{"compound": "InS", "space_group": "No. 194", "method": "r²SCAN+rVV10", "shear modulus μ [GPa]": 17.2, "Young's modulus of elasticity [GPa]": 43.7, "Poisson's ratio (μ)": 0.27, "ρ_calc [g/cm3]": 4.61, "incompressibility K [GPa]": 28.7, "universal elastic anisotropy index": 1.4, "observed": "InS (orthorhombic, Pnnm): density 5.2 g/cm³ (298 K)"}
{"compound": "NaTaF3", "space_group": "Imma", "system": "on the lattice of NaVF3", "method": "N12", "remark": "doubtful: a missing or small moment may come from starting with too little spin, or none", "DOS within ~0.2 eV of E_F [states/eV per atom]": 1.103}